Computed values

r²SCAN predicts that monoclinic rubidium copper selenide (Rb3Cu8Se6) (space group C2/m, #12) has a bare intraband plasma frequency ħω_p of 1.52 eV, a smallest principal value of unscreened ħω_p of 0.43 eV, a lowest-energy plasmon of 12.73 eV, a solar-weighted absorptance of an optically thick sample of 76 %, a visible light transmittance of a 10 nm film of 63 % and a hyperbolic bandwidth of 0.39 eV.
GGA-PBEsol gives tetragonal intermetallic WZnAl2 (space group I-4m2, #119) (ε_biax = -2% in the (001) plane) a lowest zone-centre optic mode frequency (negative when imaginary) of 133.2 cm⁻¹.
r²SCAN+rVV10 gives orthorhombic Na3BaYb2BiSb2 (space group Amm2, #38) a solar-weighted absorptance of an optically thick sample of 66 %, a visible light transmittance of a 10 nm film of 37 %, a hyperbolic bandwidth of 0.00 eV and an average interband ε₂ between 800 and 2500 nm of 3.5.
r²SCAN gives cubic LiBa2IO6 (space group Fm-3m, #225) a cell volume per atom of 13.8 Å³/atom.
r²SCAN+rVV10 gives C16H16CuN2S4 (space group P21/c) a spin splitting between the valence band edges of 1.26 eV and an E_CBM(opposite spin) − E_CBM of 1.06 eV.
r²SCAN predicts that tetragonal Y2SeO6 (space group I-42m, #121) (-3% (110) biaxial strain, out-of-plane dimension fixed) has an avg. NN distance rNN of 1.891 Å, a minimum first-shell distance around Y of 2.221 Å and a longest Y bond length in the first coordination shell of 2.238 Å.
r²SCAN with spin–orbit coupling gives negative charge carriers (e⁻) in hilgardite-1A (Ca2B5O9Cl·H2O) (space group P1, #1) a peak relaxation-time-normalized power factor at 300 K of 3.2 ×10¹⁰ W/(m K² s), a peak relaxation-time-normalized power factor at 600 K of 8.6 ×10¹⁰ W/(m K² s) and a peak relaxation-time-normalized power factor at 900 K of 15 ×10¹⁰ W/(m K² s).
r²SCAN+rVV10 predicts that YInTeSe (space group R3m) (at 300 K) has a median heat-carrier MFP of 13 nm, a v_median of heat-carrying phonons of 1.5 km/s and a thermal-conductivity-weighted median phonon lifetime of 8.7 ps.
r²SCAN gives Hf2NiZn (space group P4/mmm) a Hf 5d PDOS at EF (states/eV/Hf atom) of 0.83, a Ni 3d PDOS at EF (states/eV/Ni atom) of 0.62 and a Zn 3d PDOS at EF (states/eV/Zn atom) of 0.011.
r²SCAN+rVV10 gives monoclinic potassium calcium yttrium bromide (KCa2YBr8) (space group P2/m, #10) an electron effective mass me* at 17° from the (001) normal of 2.2 m0, an effective mass mn* for electrons 17° away from the a axis of 10 m0 and an electron effective mass along b of 11 m0.
r²SCAN predicts that a neutral Al vacancy in Al2B24C (space group Pnn2) (site 2b at 0 0.5 0.31, Al-rich) (remark: Another defect let the crystal relax to a form that is 3 meV per atom lower, so the crystal may be unstable, though in a metal so small a gain may come from the sampling of k-points) has a defect formation energy (no ionic relaxation) of -4.01 eV.
HSE predicts that a tetragonal BeZnSi2P4(001) slab (space group I-4, #82) (terminated by a half layer of ZnSi, with 2 P beneath, from the bulk band edges) has a CBM depth below vacuum of 3.15 eV.
r²SCAN+U predicts that monoclinic strontium titanium vanadium oxide (Sr3Ti2VO9) (space group C2/m, #12) has an E_f of -3.29 eV atom⁻¹.
r²SCAN predicts that the (100) surface of monoclinic magnesium gallium vanadium oxide (MgGa2V3O8) (space group C2/m, #12) (V2O4-terminated, with Ga beneath, from the bulk band edges) has a CBM depth below vacuum of 3.83 eV.
r²SCAN+rVV10 predicts that rhombohedral Ra2TeSe (space group R-3m, #166) has a cell volume per atom of 43.0 Å³/atom.
r²SCAN with spin–orbit coupling predicts that In7AlAs8 (space group F-43m) (remark: The undoped crystal's own electrons and holes change the coefficient by 10 μV/K or more up to 10¹⁸ per cm³ at 600 K and up to 10¹⁹ at 900 K, and the second set's often at heavier doping and lower temperature too. Those values, of which some even have their sign reversed, hang on the gap, and on giving electrons and holes the same relaxation time. r2SCAN usually makes a gap too narrow. HSE06 gives these bands a gap of 0.63 eV) has an electrical conductivity per relaxation time σ/τ of the undoped material at 300 K of 0.0024 ×10¹⁸ per Ω m s, an electrical conductivity per relaxation time σ/τ of the undoped material at 600 K of 0.14 ×10¹⁸ per Ω m s and an electrical conductivity per relaxation time σ/τ of the undoped material at 900 K of 0.61 ×10¹⁸ per Ω m s.